Simulation summary

crystal & space group & functional & result \\
\hline
Rb$_2$Zn$_3$AcF$_{12}$ & R$\bar{3}$m, no. 166 & r2SCAN meta-GGA & J$_s$ 0.042 T; Fermi-level spin polarization -100 % \\
V$_2$Ni$_9$Cu & P4/mmm, no. 123 & r2SCAN meta-GGA & J$_s$ 0.042 T; Fermi-level spin polarization -53 % \\
Li$_2$UPuN$_4$ & I$\bar{4}$m2, no. 119 & r2SCAN meta-GGA & J$_s$ 0.44 T \\
Bi6Zn2Ru8O27 & C2 & r2SCAN meta-GGA & J$_s$ 0.001 T; Fermi-level spin polarization -55 % \\
Ag2AsO4 & Fddd & r2SCAN meta-GGA & J$_s$ 0.12 T; Fermi-level spin polarization -99 % \\
InCr$_2$V$_2$Te$_8$ & Imm2, no. 44 & r2SCAN+rVV10 & J$_s$ 0.29 T; Fermi-level spin polarization 68 % \\
Ac$_6$ReO$_{12}$ & R$\bar{3}$, no. 148 & r2SCAN meta-GGA & J$_s$ 0.035 T \\
Ba6GaSb2 & P-62m & r2SCAN+rVV10 & J$_s$ 0.026 T; Fermi-level spin polarization 80 % \\
Pu2BrCl3 & C2/m & r2SCAN+U & J$_s$ 0.69 T \\
CrMnIrAl & F-43m & r2SCAN meta-GGA & J$_s$ 0.21 T; Fermi-level spin polarization 93 % \\
MnAlCr$_4$S$_8$ & F$\bar{4}$3m, no. 216 & r2SCAN meta-GGA & J$_s$ 0.36 T; Fermi-level spin polarization 90 % \\
Y$_6$CoIn$_2$ & Fm$\bar{3}$m, no. 225 & r2SCAN meta-GGA & J$_s$ 0.10 T; Fermi-level spin polarization 53 % \\
Mg$_2$ZrFe$_9$ & R$\bar{3}$m, no. 166 & r2SCAN meta-GGA & J$_s$ 1.46 T; Fermi-level spin polarization -48 % \\
NbVSe$_5$ & P2$_1$/m, no. 11 & r2SCAN+rVV10 & J$_s$ 0.13 T; Fermi-level spin polarization 61 % \\
Sr2CuOsO6 & I4/m & r2SCAN+U & J$_s$ 0.095 T; Fermi-level spin polarization 100 % \\
YPuBr5 & P21/m & r2SCAN+rVV10 & J$_s$ 0.33 T; Fermi-level spin polarization 100 % \\